Simulation summary

Crystal & Space group & System & Method & Remark & Result \\
\hline
UCuGa & P6$_{3}$/mmc & - & PBEsol+D3(BJ)-ATM & - & D(E) averaged from about 0.2 eV below to about 0.2 eV above E$_{F}$ 1.267 states/eV per atom; degree of spin polarisation around E$_{F}$ 43.55 %; maximum site-projected spin moment 1.875 μB \\
C$_{12}$H$_{10}$Mn$_{2}$N$_{4}$O$_{10}$ & P2$_{1}$/c & - & r2SCAN+rVV10 & - & volume 10.0 Å^3/atom \\
CaCrF$_{5}$ & C2/c & - & r2SCAN+U and HSE06 & - & frequency of the strongest IR mode 567 1/cm; integrated molar absorption coefficient of the strongest IR band 715 km/mol; total intensity of the IR-active modes 2382 km/mol; highest polar LO phonon frequency 713 1/cm \\
Ba6PtS5 & C2/m & - & r2SCAN and r2SCAN+rVV10 & - & static dielectric constant ε$_{0}$ 13.1 \\
IrPS & P2$_{1}$3 & point defect Vac$_{\mathrm{Ir}}$ & r2SCAN with HSE06 band edges & further charges may be stable & zero-phonon line (ZPL) for hole capture at q = -1 1.45 eV; Franck–Condon shift for hole capture at charge -1 0.16 eV; mean energy of the phonons coupled to hole capture by a centre of charge -1 35 meV; lower bound on the HR factor for hole capture at charge -1 4.5; ΔE$_{b}$ (classical, nonradiative hole capture, q = -1) 2.68 eV; luminescence band maximum for radiative capture of a hole by the defect with charge -1 1.29 eV \\
MnFeZn$_{6}$ & P4/mmm & - & r2SCAN + spin-orbit coupling & - & magnetocrystalline anisotropy constant -0.47 MJ/m³; magnetocrystalline energy -0.16 meV per magnetic atom; spin-only saturation magnetization μ₀M_s 0.59 T \\
TiCoNi$_{2}$ & Amm2 & - & r2SCAN+DMFT at 600 K with a fixed double counting & - & proportion of states on the magnetic ions at the poorer edge of the DMFT band gap, defined as 0 if the gap is absent or set by a broad band 0.00 %; average long-lived magnetic moment of the Co atoms from DMFT 0.30 μB \\
La$_{2}$AcO$_{4}$Br & P4/mmm & - & r²SCAN & - & O-site V$_{zz}$ -1.71 ×10²¹ V/m²; (V$_{xx}$ − V$_{yy}$)/V$_{zz}$ at the O site 0.06; abs(C$_{Q}$) for O 1.06 MHz; max. NQR freq. (O) 0.317 MHz; Br-site V$_{zz}$ -5.93 ×10²¹ V/m²; (V$_{xx}$ − V$_{yy}$)/V$_{zz}$ at the Br site 0.00 \\
diamond cubic Si & - & Al$_{\mathrm{Si}}$-O$_{\mathrm{i}}$ & HSE06 & - & pair binding energy for (Al$_{\mathrm{Si}}$–O$_{\mathrm{i}}$)$^{•}$ from Al$_{\mathrm{Si}}$′ + O$_{\mathrm{i}}^{×}$ + 2 h⁺ (positive = bound) 0.52 eV; pair binding energy for (Al$_{\mathrm{Si}}$–O$_{\mathrm{i}}$)′ from Al$_{\mathrm{Si}}$′ + O$_{\mathrm{i}}^{×}$ (positive = bound) 0.02 eV \\
Mg$_{3}$AuGa$_{3}$ & C2/m & - & r²SCAN & - & DOS at the Fermi level (SOC included) 0.26 per eV per atom \\
Mg3Pd6Ag2Au & C2/m & - & SG4 & - & calculated E$_{gap}$ 0.00 eV \\
CaInGa & C2/m & - & r²SCAN & - & indium 5s occupation number per atom 1.2; band center ε_5s − E$_{F}$ of occupied In states -5.95 eV; indium 5p occupation number per atom 2.4; band center ε_5p − E$_{F}$ of occupied In states -2.98 eV; gallium 4s occupation number per atom 1.2; band center ε_4s − E$_{F}$ of occupied Ga states -6.64 eV \\
TiVMoN3 & R3 & - & r²SCAN & - & formation enthalpy -1.27 eV atom⁻¹ \\
Zr$_{2}$RhAu$_{6}$ & C2/m & - & r²SCAN & - & Zr 4d PDOS at E$_{F}$ (states/eV/Zr atom) 0.68; Rh 4d PDOS at E$_{F}$ (states/eV/Rh atom) 0.34; Au 5d PDOS at E$_{F}$ (states/eV/Au atom) 0.077 \\
Sr$_{2}$IrCd$_{2}$ & C2/m & - & MACE-MPA-0 (machine-learned potential) & - & formation enthalpy -0.27 eV atom⁻¹ \\
Li$_{2}$MgTeSe$_{4}$ & Imma & - & r2SCAN shifted to the HSE06 gap & - & refractive index extrapolated to infinite wavelength 3.47; ε$_{∞}$ 12.1; n at 589 nm 4.78; birefringence Δn at long wavelengths 0.206; birefringence at a wavelength of 589 nm 1.264; energy at which direct absorption first reaches 1 per micrometre 1.47 eV \\
ScNbGa & P4/nmm & - & r²SCAN & - & ε$_{2}$ at 3 eV excluding the intraband (Drude) term 14; ε$_{2}$ at 5 eV excluding the intraband (Drude) term 7.4 \\
beta-Ga$_{2}$O$_{3}$ & C2/m & point defect Cr$_{\mathrm{Ga}}$, on the 4i (0.34, 0, 0.19) site & HSE06 & - & zero-phonon line for electron capture in charge state +1 2.99 eV; reorganisation energy λ for electron capture by a centre of charge +1 0.99 eV; mean phonon energy ħω for electron capture at q = +1 85 meV; lower limit of the Huang-Rhys parameter for electron capture at q = +1 11.6; classical barrier height E$_{b}$ for radiationless electron capture at defect charge +1 1.01 eV; PL band maximum ħω_max for radiative capture of a CBM electron in charge state +1 2.00 eV \\
BaVTeO$_{6}$ & P$\bar{3}$1c & for T = 600 K & r²SCAN & - & median MFP of heat-carrying phonons 7.9 nm; median group speed of heat-conducting phonon modes 2.6 km/s; τ$_{median}$ of heat-conducting phonons 3.5 ps \\
ZnMnCr4S8 & F-43m & - & r²SCAN & - & volume 18.1 Å^3/atom \\
Mn$_{2}$HfSe$_{4}$ & P4$_{1}$22 & - & r²SCAN & - & effective density of states in the valence band at 300 K 1.2e+19 cm^-3; spacing between the uppermost valence band and the next one of like spin 0.00 eV; ΔE to VB top of opposite spin 0.25 eV \\
Fe$_{7}$B$_{3}$ & P6$_{3}$mc & - & r²SCAN & - & B-site V$_{zz}$ -0.58 ×10²¹ V/m²; (V$_{xx}$ − V$_{yy}$)/V$_{zz}$ at the B site 0.22; abs(C$_{Q}$) for B 0.566 MHz; max. NQR freq. (B) 0.285 MHz \\
LaNaOSe & P4/nmm & - & PBEsol & - & lowest q = 0 optical phonon frequency ν$_{opt}$ (minus sign if imaginary) 57.55 1/cm; mean clamped-ion dielectric constant 5.527; directionally averaged long-wavelength refractive index 2.351; optical anisotropy Δn (n$_{e}$ − n$_{o}$) -0.113 \\
AgGa$_{2}$AsSe$_{2}$ & I$\bar{4}$m2 & - & HSE06 & - & calculated largest gap near E$_{F}$ 0.891 eV; calculated occupied-unoccupied gap 0.891 eV \\